DFT results

melt-quenched amorphous Ni-B-Mo (33 at.% B and 17 at.% Mo, balance Ni) was studied in r²SCAN (remark: a learned potential made the glass), where its total density of states (TDOS) at EF equals 0.58 per eV per atom and its bare band specific-heat coefficient γb equals 1.7 ×10⁻⁴ k_B/K per atom. monoclinic CeCr4Am3O12 (Pm, #6) was studied in r²SCAN+U, where its total density of states (TDOS) at EF equals 0.21 per eV per atom, its band-structure Sommerfeld coefficient γ_band equals 10.0 mJ/(mol K²) and its D_calc equals 9.17 g/cm³. Within r²SCAN, glassy B-Mo-W-Ti (31 at.% Mo, 19 at.% W and 10 at.% Ti, balance B) (remark: a learned potential made the glass) is found to have a total density of states (TDOS) at EF of 0.44 per eV per atom and a bare band specific-heat coefficient γb of 1.2 ×10⁻⁴ k_B/K per atom. Within r²SCAN, amorphous Mo60W40 (remark: a learned potential made the glass; some cells are partly ordered) is found to have a total density of states (TDOS) at EF of 0.77 per eV per atom and a bare band specific-heat coefficient γb of 2.2 ×10⁻⁴ k_B/K per atom. Sm3Os (Pnma) was studied in r²SCAN (remark: 4f levels left out), where its total density of states (TDOS) at EF equals 0.74 per eV per atom, its band-structure Sommerfeld coefficient γ_band equals 7.04 mJ/(mol K²), its D_calc equals 9.42 g/cm³ and its DOS(EF) (with SOC) equals 0.76 per eV per atom. Within r²SCAN, glassy Ni-B-P (40 at.% B and 8 at.% P, balance Ni) (remark: a learned potential made the glass) is found to have a total density of states (TDOS) at EF of 0.37 per eV per atom and a bare band specific-heat coefficient γb of 1.05 ×10⁻⁴ k_B/K per atom. glassy Ta-B-N-Nb (26 at.% B, 6 at.% N and 6 at.% Nb, balance Ta) was studied in r²SCAN (remark: a learned potential made the glass), where its total density of states (TDOS) at EF equals 0.49 per eV per atom and its bare band specific-heat coefficient γb equals 1.4 ×10⁻⁴ k_B/K per atom. Within r²SCAN+U, tetragonal Co2O(PO4) (I41/amd, #141) is found to have a total density of states (TDOS) at EF of 0.12 per eV per atom, a band-structure Sommerfeld coefficient γ_band of 2.16 mJ/(mol K²) and a D_calc of 4.38 g/cm³. Within r²SCAN, melt-quenched amorphous PdSi (atomic ratio Pd:Si = 80:20) (remark: a learned potential made the glass) is found to have a total density of states (TDOS) at EF of 0.41 per eV per atom and a bare band specific-heat coefficient γb of 1.15 ×10⁻⁴ k_B/K per atom. Within r²SCAN, melt-quenched amorphous Ni-Ti (35 at.% Ti, balance Ni) (remark: a learned potential made the glass; some cells are partly ordered) is found to have a total density of states (TDOS) at EF of 0.76 per eV per atom and a bare band specific-heat coefficient γb of 2.2 ×10⁻⁴ k_B/K per atom. Within r²SCAN, melt-quenched amorphous Mo-W-B (33 at.% W and 15 at.% B, balance Mo) (remark: a learned potential made the glass) is found to have a total density of states (TDOS) at EF of 0.62 per eV per atom and a bare band specific-heat coefficient γb of 1.8 ×10⁻⁴ k_B/K per atom. amorphous Ta76Ti24 was studied in r²SCAN (remark: a learned potential made the glass; some cells are partly ordered), where its total density of states (TDOS) at EF equals 0.95 per eV per atom and its bare band specific-heat coefficient γb equals 2.6 ×10⁻⁴ k_B/K per atom. Within r²SCAN, melt-quenched amorphous Ni-Al-Ta (29 at.% Al and 8 at.% Ta, balance Ni) (remark: a learned potential made the glass; some cells are partly ordered) is found to have a total density of states (TDOS) at EF of 0.58 per eV per atom and a bare band specific-heat coefficient γb of 1.7 ×10⁻⁴ k_B/K per atom. Within r²SCAN, melt-quenched amorphous Ta-Ni (35 at.% Ni, balance Ta) (remark: a learned potential made the glass) is found to have a total density of states (TDOS) at EF of 0.84 per eV per atom and a bare band specific-heat coefficient γb of 2.4 ×10⁻⁴ k_B/K per atom. glassy N-Ti-Mg-Cu (28 at.% Ti, 23 at.% Mg and 21 at.% Cu, balance N) was studied in r²SCAN (remark: a learned potential made the glass; the alloy has partly unmixed; some cells are partly ordered), where its total density of states (TDOS) at EF equals 0.39 per eV per atom and its bare band specific-heat coefficient γb equals 1.09 ×10⁻⁴ k_B/K per atom. Sm2ReC2 (Pnma) was studied in r²SCAN (remark: 4f levels left out), where its total density of states (TDOS) at EF equals 0.37 per eV per atom, its band-structure Sommerfeld coefficient γ_band equals 4.30 mJ/(mol K²), its D_calc equals 9.64 g/cm³ and its DOS(EF) (with SOC) equals 0.35 per eV per atom.